{"compound": "Rb2Au6SnSi", "space_group": "R3m", "method": "DFT-r2SCAN", "unit cell dimension a [Å]": 6.965, "unit-cell edge length c [Å]": 18.31, "ρ_calc [g/cm³]": 9.710, "average nearest-neighbor distance ⟨dNN⟩ [Å]": 2.714}
{"compound": "MgPtF6", "space_group": "R-3", "method": "DFT-r2SCAN", "Mg phonon band center [cm^-1]": 329, "Pt phonon band center [cm^-1]": 200, "F phonon band center [cm^-1]": 342}
{"compound": "RbYVCl6", "space_group": "P-31c", "method": "r2SCAN+U+rVV10", "average QTAIM atomic volume of Rb [Å^3]": 28.6, "average QTAIM atomic volume of Y [Å^3]": 13.9, "average QTAIM atomic volume of V [Å^3]": 11.4, "average QTAIM atomic volume of Cl [Å^3]": 33.2}
{"compound": "Ti4SiC3", "space_group": "Pm-3m", "method": "DFT-HSE06", "computed electronic band gap [eV]": 0.00}
{"compound": "Sc3Mg2Cu2", "space_group": "Cmmm", "method": "DFT-r2SCAN", "remark": "metallic, and in good metals electrons carry most of the heat", "Pugh's ductility index (B/G)": 2.84, "longitudinal acoustic velocity [km s⁻¹]": 4.91, "transverse elastic wave velocity vt [km s⁻¹]": 2.41, "mean sound velocity vm [km s⁻¹]": 2.70, "Debye temperature TD [K]": 296, "minimum lattice thermal conductivity [W/(m·K)]": 0.74}
{"compound": "CaSi3", "space_group": "I4/mmm", "method": "DFT-r2SCAN", "hyperbolic bandwidth [eV]": 0.00, "average interband ε₂ between 800 and 2500 nm": 45}
{"compound": "PbCd6O8", "space_group": "Fm-3m", "method": "DFT-r2SCAN", "first-neighbor distance r(Pb–O) [Å]": 2.18, "first-neighbor distance r(Cd–O) [Å]": 2.36}
{"compound": "Ba5Co2N4", "space_group": "P4/ncc", "method": "DFT-r2SCAN", "largest local moment [μB]": 1.58, "magnetization [T]": 0.17, "E(lowest non-FM order) − E(FM) [meV per magnetic atom]": 6}
{"compound": "MgFeRhPt", "space_group": "F-43m", "method": "DFT-r2SCAN", "ωp [eV]": 4.80, "Fermi velocity vF (rms) [×10⁵ m/s]": 3.78, "figure of merit ρ0λ [×10⁻¹⁶ Ω m²]": 12.7, "transport spin polarisation [%]": 71}
{"compound": "glassy Y0.39Hf0.31Zr0.3Ox", "method": "r2SCAN+rVV10", "remark": "a learned potential made the glass", "Cahill–Pohl κ_min at 300 K [W/(m·K)]": 0.96, "high-T Cahill-Watson-Pohl minimum thermal conductivity [W/(m·K)]": 1.1, "vL [km s⁻¹]": 5.32, "transverse sound velocity [km s⁻¹]": 2.73}
{"compound": "CaAgAu", "space_group": "C2/m", "method": "DFT-r2SCAN", "Re(ε) at 633 nm": -5.7, "absorptive part ε2 of the complex permittivity for 633 nm light": 15}
{"compound": "TiBi2AlO6", "space_group": "R3", "method": "DFT-r2SCAN", "bulk modulus [GPa]": 115}
{"compound": "CsRbLi2HfSe4", "space_group": "P2", "method": "DFT-r2SCAN", "heat of formation [eV per atom]": -1.53}
{"compound": "U2Ga3Al", "space_group": "P63/mmc", "method": "DFT-r2SCAN", "Re(ε) at 633 nm": 7.4, "absorptive part ε2 of the complex permittivity for 633 nm light": 30}
{"compound": "(100)-oriented La3In4Ge surface", "space_group": "I4/mcm", "system": "top layer La, then 2 In", "method": "DFT-r2SCAN", "outward relaxation of surface La atoms relative to the slab center [Å]": -0.28}
{"compound": "NaCa2YCl8", "space_group": "P2/m", "method": "r2SCAN+rVV10", "average QTAIM charge of Na [e]": 0.89, "average QTAIM charge of Ca [e]": 1.61, "average QTAIM charge of Y [e]": 2.20, "average QTAIM charge of Cl [e]": -0.79}
{"compound": "Mg5Ag2In", "space_group": "I4/mcm", "method": "DFT-r2SCAN", "unscreened intraband plasma energy [eV]": 5.08, "lowest-energy plasmon [eV]": 10.04, "localized surface plasmon resonance quality factor −ε1/ε2 at 633 nm": 1.8, "solar absorptivity of the opaque material [%]": 15, "light transmittance τv of a 10 nm layer [%]": 20, "hyperbolic bandwidth [eV]": 0.00}
{"compound": "argyrodite Ag8GeS6", "system": "Al_Ge center", "method": "DFT-HSE06", "(-1/0) charge transition level above the VBM [eV]": 0.06, "(-1/0) charge transition level below the CBM [eV]": 1.48}
{"compound": "hexagonal BN(0001)/trigonal BaMg2Sb2(0001)", "method": "r2SCAN+rVV10 with HSE06 band edges", "valence band offset ΔEv (positive if lower in BaMg2Sb2) [eV]": -3.01, "conduction band offset ΔEc (positive if lower in BaMg2Sb2) [eV]": 1.34}
{"compound": "BaSnVF6", "space_group": "P1", "method": "r2SCAN+U", "electron band mass [m_0]": 1.30}
{"compound": "Ba24Co7O36(CO4)", "space_group": "P-4m2", "method": "r2SCAN+U", "ρ_calc [g/cm³]": 5.93, "formation energy with respect to competing phases [meV atom⁻¹]": 13}
{"compound": "Ca2Co2Ir3B4", "space_group": "Fmmm", "system": "193Ir Mössbauer spectrum", "method": "DFT-r2SCAN", "average Mössbauer isomer shift (IS) referenced to iridium metal [mm/s]": 0.14}
{"compound": "Mo2C/InAs(100) interface", "method": "r2SCAN with HSE06 band edges", "remark": "this method failed a lab check: a barrier's change between two contacts on one III–V crystal; this method failed a lab check: a barrier's change between two nitrides or other such compounds on Si or Ge", "n-SBH [eV]": -0.28, "p-SBH [eV]": 0.53}
{"compound": "L12 Mn3Ge", "space_group": "Pm-3m", "system": "(001) biaxial strain, ε = +1%", "method": "DFT-HSE06", "remark": "doubtful; without LO-TO splitting", "maximum zone-center phonon frequency (no LO-TO splitting) [cm^-1]": 225}
{"compound": "(102)-oriented Pb2Cu(OH)4Cl2 surface", "space_group": "P4mm", "system": "top layer 2 H, then Cl, from the bulk band edges", "method": "DFT-HSE06", "CBM depth below vacuum [eV]": 2.96}
{"compound": "BaCuP2O7", "space_group": "P-1", "method": "DFT-r2SCAN", "electron effective mass for density of states calculations [m_0]": 15, "effective density of states at the conduction band edge at 300 K [cm⁻³]": 1.4e+21, "energy separation to the next conduction band of the same spin [eV]": 0.00, "hole density-of-states effective mass [m_0]": 22, "effective density of states in the valence band at 300 K [cm⁻³]": 2.7e+21, "energy offset ΔE to the next same-spin valence band [eV]": 0.02}
{"compound": "Na2TmWO4(PO4)", "space_group": "Ibca", "system": "(011) face, top layer Na, then Tm, from the bulk band edges", "method": "DFT-HSE06", "remark": "4f levels left out", "surface ionisation energy [eV]": 7.18}
{"compound": "Mg2SnGeP4", "space_group": "I-4", "system": "Li_Mg center, 2c site at fractional coordinates (0, 0.5, 0.25), growth optimized for forming this defect", "method": "r2SCAN with HSE06 band edges", "defect formation energy at mid-gap [eV]": 0.72}
{"compound": "Hf2Zn", "space_group": "I4/mmm", "method": "DFT-r2SCAN", "heat of formation [eV per atom]": -0.20}
{"compound": "K3Ag3As2", "space_group": "R-3m", "system": "(0001) surface", "method": "the study of adsorption in HSE06 (starting from r2SCAN's structures)", "adsorption energy E_ads of CO calculated with the HSE06 hybrid functional [eV]": -0.13}
{"compound": "Cd4Te3Se", "space_group": "R3m", "system": "V_Se center", "method": "r2SCAN+rVV10 with HSE06 band edges", "remark": "further charges may be stable", "zero-phonon transition energy for electron capture by the q = +1 defect [eV]": 0.95, "average vibrational quantum for electron capture by a centre of charge +1 [meV]": 11, "classical nonradiative multiphonon (NMP) barrier for electron capture in charge state +1 [eV]": 0.03}
{"compound": "Ag3Sb", "space_group": "Pmmn", "method": "LDA (VWN)", "density of states N(E) averaged over approximately EF ± 0.2 eV [states/eV per atom]": 0.243}